With rVV10, we obtain for La₂Y₂GePTe₂ [Cmmm] (1 + 1 superlattice) a density of states N(E) averaged over approximately EF ± 0.4 eV of 0.327 states/eV per atom.